First-principles data

compound & space group & functional & energy offset ΔE to the next same-spin valence band [eV] \\
\hline
Rb$_{2}$ReI$_{4}$Br$_{2}$ & C2/m & r²SCAN+rVV10 & 0.08 \\
SrLaZnRuO6 & Pc & r2SCAN meta-GGA & 0.00 \\
RbMn$_{3}$O$_{6}$ & C2/m & r²SCAN+U & 1.53 \\
CuSe$_{2}$O$_{5}$ & Pbcn & r2SCAN meta-GGA & 0.00 \\
cubic double perovskite Sr$_{2}$NiMoO$_{6}$ & - & r²SCAN+U & 0.00 \\
La$_{4}$VOSe$_{6}$ & P6$_{3}$mc & r2SCAN meta-GGA & 0.00 \\
CoO2 & Pnma & r²SCAN+U & 0.01 \\
KCuZnF$_{6}$ & Imma & r2SCAN meta-GGA & 0.00 \\
BaIrO$_{4}$ & P$\bar{1}$ & r2SCAN meta-GGA & 0.00 \\
K$_{4}$AcNp$_{3}$O$_{12}$ & Im$\bar{3}$m & r2SCAN meta-GGA & 0.40 \\
Mg30NiNbO32 & P4/mmm & r²SCAN+U & 0.00 \\
Tl$_{2}$CuNiCl$_{6}$ & I4/mmm & r²SCAN+U & 0.00 \\